InMgY2C (P4/mmm, tetragonal) by r2SCAN => spectral position of the reflectivity minimum 560 nm, reflectance at the dip 40 %
Ca2MgAgN (P4/mmm) by r2SCAN => spectral position of the reflectivity minimum 650 nm, reflectance at the dip 15 %
GaVTaC (P6_3mc, hexagonal) by r2SCAN => spectral position of the reflectivity minimum 630 nm, reflectance at the dip 44 %
Zn7Ag2Mg3 (R-3m, rhombohedral) by r2SCAN => spectral position of the reflectivity minimum 620 nm, reflectance at the dip 73 %
Sn2Sc2Ca2O (I4/mmm, tetragonal) by r2SCAN => spectral position of the reflectivity minimum 550 nm, reflectance at the dip 37 %
SnRh3Mg3 (R-3m, rhombohedral) by r2SCAN => spectral position of the reflectivity minimum 740 nm, reflectance at the dip 56 %
InAgY (P-62m, hexagonal) by r2SCAN => spectral position of the reflectivity minimum 460 nm, reflectance at the dip 45 %
GaCuTa (I4/mmm, tetragonal) by r2SCAN => spectral position of the reflectivity minimum 460 nm, reflectance at the dip 45 %
Ga3CuPr (I4mm, tetragonal) by r2SCAN => spectral position of the reflectivity minimum 700 nm, reflectance at the dip 55 %
BaSrAuGeSi2 (Fmmm) by r2SCAN => spectral position of the reflectivity minimum 720 nm, reflectance at the dip 40 %
ZnCuRhBa (R3m, rhombohedral) by r2SCAN => spectral position of the reflectivity minimum 410 nm, reflectance at the dip 44 %
Al3Au2RhZr3 (P-62m, hexagonal) by r2SCAN => spectral position of the reflectivity minimum 400 nm, reflectance at the dip 39 %